Computed values

1. Cu2LaF6 (C2/m): DFT-HSE06 calculated single-spin-channel band gap 5.32 eV